Formula & Symmetry & Functional & Unit cell volume (24 atoms) [Å³] \\
\hline
C15 ZrZn2 & Fd-3m, cubic & optB88-vdW & 393.7 \\